Calculated properties

1. Ni2AgCuAl2 [Amm2]: MACE-MPA-0 (machine-learned potential) unit-cell volume 187.9 Å³, number of atoms in the cell 12
2. SnGeTe4 [Cmc2_1]: LDA unit-cell volume 689.6 Å³, number of formula units Z 4, volume per atom 28.74 Å³
3. Ta3W2CN4 [P3m1]: r²SCAN unit-cell volume 106.1 Å³, number of formula units Z 1
4. TiSnF8 [Cmmm]: PET-MAD-S 1.6+D3(BJ) (machine-learned potential) unit-cell volume 250.3 Å³, number of atoms in the cell 20
5. CuSe (cupric selenide) [P6_3mc]: LDA unit-cell volume 75.52 Å³, number of formula units Z 2, volume per atom 18.88 Å³
6. CaCd2 [Imma]: PET-OMat-S (machine-learned potential) unit-cell volume 323.3 Å³, number of formula units Z 4
7. Fe3PtNi4 [Pmmm]: GGA-PBEsol unit-cell volume 91.43 Å³, number of atoms in the cell 8
8. NbOTe [Cmmm]: GGA-PBE unit-cell volume 226.7 Å³, number of atoms in the cell 12, volume per atom 18.89 Å³